Computed values

Formula & Space group & System & Method & Remark & Top optical phonon [cm⁻¹] \\
\hline
Pt$_2$Si (diplatinum silicide) & I4/mmm & under +5.4% shear between [110] and [001] & DFT-r2SCAN & without LO-TO splitting & 363 \\
NiGaCrO$_4$ & Imma & - & r2SCAN+U & without LO-TO splitting & 727 \\
OsO$_4$ (osmium tetroxide) & I$\bar{4}$2m & - & rVV10 & without LO-TO splitting & 965 \\
RuP (ruthenium monophosphide) & Pnma & - & DFT-r2SCAN & without LO-TO splitting & 454 \\